Computed values

1. Ac2YTl3Te6 (C2/m, no. 12): DFT-HSE06 theoretical smallest direct gap 2.137 eV
2. La5Ga4Al (P4/mmm): DFT-r2SCAN mean Bader basin volume (La) 24.9 Å³, mean Bader basin volume (Ga) 28.9 Å³, mean Bader basin volume (Al) 29.9 Å³
3. Sr2Bi2O5 (P21/m), holes: HSE06 + spin-orbit coupling highest power factor over relaxation time (300 K) 12 ×10¹⁰ W/(m K² s), highest power factor over relaxation time (600 K) 31 ×10¹⁰ W/(m K² s), highest power factor over relaxation time (900 K) 46 ×10¹⁰ W/(m K² s)
4. AgGe2BO6 (C2/c, no. 15), positive charge carriers (holes): HSE06 + spin-orbit coupling (remark: The holes are so heavy that they may hop rather than move in bands, which the calculation assumes) Seebeck coefficient at 900 K (doping 1e+18 per cm³) 850 μV/K, Seebeck coefficient at 900 K (doping 1e+19 per cm³) 651 μV/K, Seebeck coefficient at 900 K (doping 1e+20 per cm³) 453 μV/K, Seebeck coefficient at 900 K (doping 1e+21 per cm³) 251 μV/K
5. Ta2Se/monolayer MoS2: r²SCAN+rVV10 unrelaxed work of separation 0.361 J/m², spacing 3.27 Å, work function of the contact 3.75 eV, change of vacuum level on adding the sheet 0.638 eV
6. AuAl (P2_1/m, no. 11): DFT-r2SCAN electrons per atom (filled shells, Au 5d) 9.6, band centre from the Fermi level (filled shells, Au 5d) -5.81 eV, electrons per atom (filled shells, Al 3p) 2.3, band centre from the Fermi level (filled shells, Al 3p) -4.38 eV
7. Nb2AsP (Pc, no. 7), shear strain of +5.4% between the [100] and [010] directions: DFT-r2SCAN energy relative to the unstrained cell 12.98 meV/atom, shear stress 4.498 GPa
8. BaAgF4 (Cmcm): DFT-r2SCAN bulk modulus 38 GPa